Computed values

Mg2HfO4 (Fd-3m) was studied in DFT-r2SCAN, where its asymmetry parameter of the electric field gradient at O equals 0.00, its O quadrupolar coupling constant C_Q (absolute value) equals 0.327 MHz and its highest O NQR frequency equals 0.098 MHz.
Within DFT-r2SCAN, Ba2Sr5Ca4 (C2/m) is found to have an asymmetry parameter of the electric field gradient at Ba of 0.58.
Within r2SCAN+rVV10, Sr6PtBi2 (P-62m) is found to have an asymmetry parameter of the electric field gradient at Bi of 0.00.
Within DFT-r2SCAN, Ti6PdZn (Pm-3) is found to have an asymmetry parameter of the electric field gradient at Zn of 0.00, a Zn quadrupolar coupling constant C_Q (absolute value) of 0.172 MHz and a highest Zn NQR frequency of 0.052 MHz.
HfNi5Pt6 (Cmmm) was studied in DFT-r2SCAN, where its asymmetry parameter of the electric field gradient at Hf equals 0.60.
MoCr2Pt9 (P4/mmm) was studied in DFT-r2SCAN, where its asymmetry parameter of the electric field gradient at Mo equals 0.00, its principal component of the electric field gradient at the chromium site equals -0.63 ×10²¹ V/m² and its asymmetry parameter of the electric field gradient at Cr equals 0.00.